Calculated properties

* PbYIO6 (P-31c): r2SCAN cell volume V (Z = 2) 278.1 Å³
* YAlN2 (P3m1): PBEsol cell volume V 168.2 Å³, number of atoms in the cell 12, volume per atom 14.02 Å³
* Mn3Sn (P63/mmc): PBEsol cell volume V 105.9 Å³, number of atoms in the cell 8
* BaTiN2 (P4/nmm): SevenNet-0 (machine-learned potential) cell volume V (Z = 2) 130.0 Å³
* Cd2Hg2SSeTe2 (Cmm2): PET-OMAD-S (machine-learned potential) cell volume V 486.9 Å³, number of formula units Z 2
* Rb2PdF3Br (Amm2): SevenNet-0 (machine-learned potential) cell volume V 342.9 Å³, number of atoms in the cell 14
* Nb2Co3Al (P63/mmc): HSE06 cell volume V (12 atoms) 153.6 Å³
* Hg4Al (Immm): PBEsol cell volume V (Z = 2) 218.6 Å³, volume per atom 21.86 Å³
* chalcopyrite LiGaTe2 (I-42d): r2SCAN cell volume V 480.6 Å³, number of formula units Z 4
* EuO (Fm-3m): HSE06+D3 cell volume V (8 atoms) 128.8 Å³, volume per atom 16.10 Å³
* WCo2Al3 (P4/mmm): SevenNet-0 (machine-learned potential) (remark: doubtful: it relaxed to a cell whose proportions differ from the given one's by over 8%) cell volume V (Z = 1) 77.91 Å³
* Hf4C2AsS (P-6m2): MACE-MPA-0 (machine-learned potential) cell volume V 123.0 Å³, number of atoms in the cell 8